First-principles data

With r2SCAN, we obtain for Fe2Ir9Cu intermetallic (P4/mmm) a convex hull distance ΔE_hull of 88 meV atom⁻¹, a cohesive energy of 6.44 eV per atom, a density of states at the Fermi energy of 1.01 per eV per atom, a γ_band of 28.4 mJ/(mol K²), a ρ of 19.16 g cm⁻³ and a ΔE_f with SOC of -0.004 eV per atom.
With r2SCAN, we obtain for CaY2Zn6 intermetallic (P6/mmm) a convex hull distance ΔE_hull of 24 meV atom⁻¹, a cohesive energy of 2.51 eV per atom, a density of states at the Fermi energy of 0.57 per eV per atom, a γ_band of 12.06 mJ/(mol K²) and a ρ of 5.56 g cm⁻³.